Calculations on rock salt indium monotelluride with r2SCAN+rVV10 yield a unit-cell volume of 237.2 Å³, a number of formula units Z of 4 and a volume per atom of 29.65 Å³.
With DFT-PBE, we obtain for Nb (space group Im-3m) a unit-cell volume of 36.12 Å³, a number of atoms in the cell of 2 and a volume per atom of 18.06 Å³.
Calculations on Sn2NbS6 (space group P-31m) with vdW-DF yield a unit-cell volume of 225.0 Å³, a number of atoms in the cell of 9 and a volume per atom of 25.00 Å³.
With DFT-PBEsol, we obtain for Mo3VN4 (space group P-3m1) a unit-cell volume of 75.90 Å³ and a number of formula units Z of 1.
With DFT-r2SCAN, we obtain for Cu4Y3Si4 (space group Immm) a unit-cell volume of 368.3 Å³ and a number of atoms in the cell of 22.
With DFT-r2SCAN, we obtain for In3AsO7 (space group P21/m) a unit-cell volume of 250.6 Å³ and a number of formula units Z of 2.
With MACE-MPA-0+D3(BJ) (machine-learned potential), we obtain for Au2O3 (gold(III) oxide) (space group Fdd2) a unit-cell volume of 544.7 Å³ and a number of atoms in the cell of 40.
With DFT-r2SCAN, we obtain for AlPd5Te (space group P4/mmm) a unit-cell volume of 116.9 Å³ and a number of formula units Z of 1.
With rVV10, we obtain for GaIn3Se3S (space group R3m) a unit-cell volume (hexagonal axes) of 685.0 Å³ and a number of atoms in the cell of 24.
Calculations on Co2Ir2Mo3Ta (space group Fmm2) with HSE12s yield a unit-cell volume of 444.6 Å³ and a number of atoms in the cell of 32.
Calculations on BiTa3N4O4 (space group Cm) with DFT-r2SCAN yield a unit-cell volume (Z = 2) of 341.0 Å³.
With MACE-MPA-0 (machine-learned potential), we obtain for Nb2Na2Se3O (space group P3m1) a unit-cell volume of 148.3 Å³ and a number of atoms in the cell of 8.
With DFT-HSE06, we obtain for TaAcRa2O6 (space group R-3) a unit-cell volume (hexagonal axes, 30 atoms) of 517.2 Å³ and a volume per atom of 17.24 Å³.
Calculations on Nb2YLaO8 (space group P2) with MACE-MPA-0 (machine-learned potential) yield a unit-cell volume (12 atoms) of 161.2 Å³.
Calculations on InOsBa2O6 (space group Fm-3m) with HSEsol (remark: not the ground state) yield a unit-cell volume of 539.9 Å³ and a number of atoms in the cell of 40.
With DFT-r2SCAN, we obtain for ZrTi3C2S2 (space group P3m1) a unit-cell volume of 105.9 Å³ and a number of formula units Z of 1.